ordered Sn0.5Ge0.5S (space group #26)
functional: r2SCAN + SOC
remark: The undoped crystal's own electrons and holes change the coefficient by 10 μV/K or more up to 10¹⁸ per cm³ at 900 K, and the second set's often at heavier doping and lower temperature too. Those values hang on the gap, and on giving electrons and holes the same relaxation time. r2SCAN usually makes a gap too narrow. HSE06 gives these bands a gap of 1.28 eV
relaxation-time-normalized electrical conductivity of the undoped crystal parallel to the a axis at 600 K: 0.00017 ×10¹⁸ per Ω m s
relaxation-time-normalized electrical conductivity of the undoped crystal parallel to the a axis at 900 K: 0.010 ×10¹⁸ per Ω m s
intrinsic σ/τ along b at 600 K: 0.00018 ×10¹⁸ per Ω m s
intrinsic σ/τ along b at 900 K: 0.011 ×10¹⁸ per Ω m s
intrinsic c-axis conductivity normalised by the relaxation time τ at 600 K: 0.00017 ×10¹⁸ per Ω m s
intrinsic c-axis conductivity normalised by the relaxation time τ at 900 K: 0.013 ×10¹⁸ per Ω m s

NbAs (space group #109)
functional: r2SCAN + SOC
remark: The undoped crystal's own electrons and holes change the coefficient by 10 μV/K or more up to 10²⁰ per cm³ at 300 K, up to 10²⁰ at 600 K and up to 10²¹ at 900 K, and the second set's often at heavier doping and lower temperature too. Those values, of which some even have their sign reversed, hang on the overlap, and on giving electrons and holes the same relaxation time. r2SCAN can close a real gap. HSE06 gives these bands no gap
undoped electrical conductivity over relaxation time at 300 K: 19 ×10¹⁸ per Ω m s
undoped electrical conductivity over relaxation time at 600 K: 35 ×10¹⁸ per Ω m s
undoped electrical conductivity over relaxation time at 900 K: 53 ×10¹⁸ per Ω m s

Ag2SnTeS2 (space group #36)
functional: r2SCAN + SOC
remark: The undoped crystal's own electrons and holes change the coefficient by 10 μV/K or more up to 10¹⁸ per cm³ at 600 K and up to 10¹⁹ at 900 K, and the second set's often at heavier doping and lower temperature too. Those values, of which some even have their sign reversed, hang on the gap, and on giving electrons and holes the same relaxation time. r2SCAN usually makes a gap too narrow. HSE06 gives these bands a gap of 1.06 eV
relaxation-time-normalized electrical conductivity of the undoped crystal parallel to the a axis at 300 K: 4e-05 ×10¹⁸ per Ω m s
relaxation-time-normalized electrical conductivity of the undoped crystal parallel to the a axis at 600 K: 0.020 ×10¹⁸ per Ω m s
relaxation-time-normalized electrical conductivity of the undoped crystal parallel to the a axis at 900 K: 0.20 ×10¹⁸ per Ω m s
intrinsic σ/τ along b at 300 K: 5.4e-05 ×10¹⁸ per Ω m s
intrinsic σ/τ along b at 600 K: 0.027 ×10¹⁸ per Ω m s
intrinsic σ/τ along b at 900 K: 0.26 ×10¹⁸ per Ω m s

Ba3In2P4 (space group #15)
functional: r2SCAN + SOC
undoped electrical conductivity over relaxation time at 900 K: 0.00076 ×10¹⁸ per Ω m s

GaGeSe (space group #166)
functional: HSE06 + SOC
undoped electrical conductivity over relaxation time at 600 K: 0.00024 ×10¹⁸ per Ω m s
undoped electrical conductivity over relaxation time at 900 K: 0.011 ×10¹⁸ per Ω m s

YCu2ScO2Se2 (space group #99)
functional: r2SCAN + SOC
remark: The undoped crystal's own electrons and holes change the coefficient by 10 μV/K or more up to 10¹⁸ per cm³ at 900 K, and the second set's often at heavier doping and lower temperature too. Those values hang on the gap, and on giving electrons and holes the same relaxation time. r2SCAN usually makes a gap too narrow. HSE06 gives these bands a gap of 2.10 eV
relaxation-time-normalized electrical conductivity of the undoped crystal parallel to the a axis at 600 K: 2.3e-05 ×10¹⁸ per Ω m s
relaxation-time-normalized electrical conductivity of the undoped crystal parallel to the a axis at 900 K: 0.0033 ×10¹⁸ per Ω m s
intrinsic c-axis conductivity normalised by the relaxation time τ at 600 K: 2.3e-05 ×10¹⁸ per Ω m s
intrinsic c-axis conductivity normalised by the relaxation time τ at 900 K: 0.0031 ×10¹⁸ per Ω m s

BiS2 (space group P21)
functional: HSE06 + SOC
σ/τ in the direction of maximum conductivity at zero doping and T = 600 K: 0.00067 ×10¹⁸ per Ω m s
σ/τ in the direction of maximum conductivity at zero doping and T = 900 K: 0.029 ×10¹⁸ per Ω m s
σ2/τ (undoped, 600 K): 0.00059 ×10¹⁸ per Ω m s
σ2/τ (undoped, 900 K): 0.028 ×10¹⁸ per Ω m s
smallest eigenvalue of the σ/τ tensor at zero doping and 600 K: 0.00032 ×10¹⁸ per Ω m s
smallest eigenvalue of the σ/τ tensor at zero doping and 900 K: 0.013 ×10¹⁸ per Ω m s

ordered Ge0.1875Si0.8125 (space group #1)
functional: HSE06 + SOC
σ/τ in the direction of maximum conductivity at zero doping and T = 600 K: 0.00035 ×10¹⁸ per Ω m s
σ/τ in the direction of maximum conductivity at zero doping and T = 900 K: 0.021 ×10¹⁸ per Ω m s
σ2/τ (undoped, 600 K): 0.00034 ×10¹⁸ per Ω m s
σ2/τ (undoped, 900 K): 0.021 ×10¹⁸ per Ω m s
smallest eigenvalue of the σ/τ tensor at zero doping and 600 K: 0.00032 ×10¹⁸ per Ω m s
smallest eigenvalue of the σ/τ tensor at zero doping and 900 K: 0.019 ×10¹⁸ per Ω m s

Y3AgO6 (space group P-1)
functional: r2SCAN + SOC
remark: The undoped crystal's own electrons and holes change the coefficient by 10 μV/K or more up to 10¹⁸ per cm³ at 900 K, and the second set's often at heavier doping and lower temperature too. Those values hang on the gap, and on giving electrons and holes the same relaxation time. r2SCAN usually makes a gap too narrow. HSE06 gives these bands a gap of 2.47 eV
undoped electrical conductivity over relaxation time at 900 K: 0.0019 ×10¹⁸ per Ω m s

AgCu2NbSe4 (space group #111)
functional: r2SCAN + SOC
undoped electrical conductivity over relaxation time at 900 K: 0.0014 ×10¹⁸ per Ω m s

alpha-Nb2C (space group #62)
functional: r2SCAN + SOC
remark: The undoped crystal's own electrons and holes change the coefficient by 10 μV/K or more up to 10²¹ per cm³ at 300 K, up to 10²¹ at 600 K and up to 10²¹ at 900 K, and the second set's often at heavier doping and lower temperature too. Those values, of which some even have their sign reversed, hang on the overlap, and on giving electrons and holes the same relaxation time. r2SCAN can close a real gap
intrinsic c-axis conductivity normalised by the relaxation time τ at 300 K: 120 ×10¹⁸ per Ω m s
intrinsic c-axis conductivity normalised by the relaxation time τ at 600 K: 130 ×10¹⁸ per Ω m s
intrinsic c-axis conductivity normalised by the relaxation time τ at 900 K: 140 ×10¹⁸ per Ω m s

arsenopyrite-type RuSbS
functional: r2SCAN + SOC
remark: The undoped crystal's own electrons and holes change the coefficient by 10 μV/K or more up to 10¹⁹ per cm³ at 900 K, and the second set's often at heavier doping and lower temperature too. Those values hang on the gap, and on giving electrons and holes the same relaxation time. r2SCAN usually makes a gap too narrow. HSE06 gives these bands a gap of 1.49 eV
σ/τ in the direction of maximum conductivity at zero doping and T = 600 K: 0.00047 ×10¹⁸ per Ω m s
σ/τ in the direction of maximum conductivity at zero doping and T = 900 K: 0.029 ×10¹⁸ per Ω m s
σ2/τ (undoped, 600 K): 0.00044 ×10¹⁸ per Ω m s
σ2/τ (undoped, 900 K): 0.027 ×10¹⁸ per Ω m s
smallest eigenvalue of the σ/τ tensor at zero doping and 600 K: 0.00037 ×10¹⁸ per Ω m s
smallest eigenvalue of the σ/τ tensor at zero doping and 900 K: 0.020 ×10¹⁸ per Ω m s

Ba2LaZn2TaO8 (space group #123)
functional: HSE06 + SOC
relaxation-time-normalized electrical conductivity of the undoped crystal parallel to the a axis at 600 K: 5.5e-05 ×10¹⁸ per Ω m s
relaxation-time-normalized electrical conductivity of the undoped crystal parallel to the a axis at 900 K: 0.0052 ×10¹⁸ per Ω m s

Zn3GaRhO6 (space group R3m)
functional: r2SCAN + SOC
remark: The undoped crystal's own electrons and holes change the coefficient by 10 μV/K or more up to 10¹⁸ per cm³ at 600 K and up to 10¹⁹ at 900 K, and the second set's often at heavier doping and lower temperature too. Those values, of which some even have their sign reversed, hang on the gap, and on giving electrons and holes the same relaxation time. r2SCAN usually makes a gap too narrow. HSE06 gives these bands a gap of 2.30 eV; The holes are so heavy that they may hop rather than move in bands, which the calculation assumes
undoped electrical conductivity over relaxation time at 600 K: 0.0026 ×10¹⁸ per Ω m s
undoped electrical conductivity over relaxation time at 900 K: 0.062 ×10¹⁸ per Ω m s

Cu2TiS3 (space group #12)
functional: r2SCAN + SOC
remark: The undoped crystal's own electrons and holes change the coefficient by 10 μV/K or more up to 10¹⁹ per cm³ at 600 K and up to 10²⁰ at 900 K, and the second set's often at heavier doping and lower temperature too. Those values hang on the gap, and on giving electrons and holes the same relaxation time. r2SCAN usually makes a gap too narrow
undoped electrical conductivity over relaxation time at 300 K: 0.0017 ×10¹⁸ per Ω m s
undoped electrical conductivity over relaxation time at 600 K: 0.22 ×10¹⁸ per Ω m s
undoped electrical conductivity over relaxation time at 900 K: 1.3 ×10¹⁸ per Ω m s

AgCuGa2Se4 (space group #82)
functional: r2SCAN + SOC
remark: The undoped crystal's own electrons and holes change the coefficient by 10 μV/K or more up to 10¹⁸ per cm³ at 600 K and up to 10¹⁹ at 900 K, and the second set's often at heavier doping and lower temperature too. Those values, of which some even have their sign reversed, hang on the gap, and on giving electrons and holes the same relaxation time. r2SCAN usually makes a gap too narrow. HSE06 gives these bands a gap of 1.28 eV
relaxation-time-normalized electrical conductivity of the undoped crystal parallel to the a axis at 300 K: 2.5e-05 ×10¹⁸ per Ω m s
relaxation-time-normalized electrical conductivity of the undoped crystal parallel to the a axis at 600 K: 0.018 ×10¹⁸ per Ω m s
relaxation-time-normalized electrical conductivity of the undoped crystal parallel to the a axis at 900 K: 0.21 ×10¹⁸ per Ω m s
intrinsic c-axis conductivity normalised by the relaxation time τ at 300 K: 3.1e-05 ×10¹⁸ per Ω m s
intrinsic c-axis conductivity normalised by the relaxation time τ at 600 K: 0.020 ×10¹⁸ per Ω m s
intrinsic c-axis conductivity normalised by the relaxation time τ at 900 K: 0.23 ×10¹⁸ per Ω m s